First-principles data

We ran a calculation of the electrons' pair interaction (RPA screening on LDA's bands) on HfNi₄Pd in F4̄3m and found that its screened Coulomb parameter N(EF)⟨W⟩_FS is 0.45.